r²SCAN run on RuZr3B7 in Cmcm, orthorhombic finished: nearest neighbours (B–B) = 1.75 Å, nearest neighbours (Ru–B) = 2.26 Å, nearest neighbours (Zr–B) = 2.50 Å
r2SCAN+U run on PuMg2K3Cl9 in P-3m1, trigonal finished: nearest neighbours (Mg–Cl) = 2.45 Å, nearest neighbours (Pu–Cl) = 2.82 Å, nearest neighbours (K–Cl) = 3.32 Å
r2SCAN+rVV10 run on C4H4N2O10V4Zn in Cmcm, orthorhombic finished: nearest neighbours (C–H) = 1.08 Å, nearest neighbours (C–N) = 1.33 Å, nearest neighbours (V–O) = 1.63 Å, nearest neighbours (Zn–O) = 2.06 Å
r2SCAN+rVV10 run on InBaSb in Pnma, orthorhombic finished: nearest neighbours (In–Sb) = 2.90 Å, nearest neighbours (Ba–Sb) = 3.42 Å
r²SCAN run on BaMgTaN3 in Cmcm finished: nearest neighbours (Ta–N) = 1.90 Å, nearest neighbours (Mg–N) = 2.14 Å, nearest neighbours (Ba–N) = 2.87 Å
r2SCAN+rVV10 run on C9H12O5 in P-1, triclinic finished: nearest neighbours (H–O) = 1.01 Å, nearest neighbours (C–H) = 1.09 Å, nearest neighbours (C–O) = 1.21 Å
r²SCAN run on Al2Pd7Ca3 in R-3m, rhombohedral finished: nearest neighbours (Pd–Al) = 2.49 Å, nearest neighbours (Pd–Pd) = 2.74 Å, nearest neighbours (Ca–Pd) = 3.19 Å, nearest neighbours (Ca–Al) = 3.21 Å
r2SCAN+rVV10 run on C7H13NO8 in P21 finished: nearest neighbours (H–O) = 0.97 Å, nearest neighbours (H–N) = 1.03 Å, nearest neighbours (C–H) = 1.09 Å, nearest neighbours (C–O) = 1.22 Å
r2SCAN+rVV10 run on SbI2F6 in P-1 finished: nearest neighbours (Sb–F) = 1.88 Å, nearest neighbours (I–I) = 2.60 Å
r²SCAN run on CuPd4SrSb2 in R-3m, rhombohedral finished: nearest neighbours (Pd–Cu) = 2.49 Å, nearest neighbours (Pd–Sb) = 2.62 Å, nearest neighbours (Sr–Pd) = 3.32 Å
r²SCAN run on Rh6La2Sb in C2/m, monoclinic finished: nearest neighbours (Rh–Rh) = 2.62 Å, nearest neighbours (Rh–Sb) = 2.63 Å, nearest neighbours (La–Rh) = 2.91 Å
r²SCAN run on NdSO4Cl in P21/c, monoclinic finished: nearest neighbours (S–O) = 1.45 Å, nearest neighbours (Nd–O) = 2.40 Å, nearest neighbours (Nd–Cl) = 2.88 Å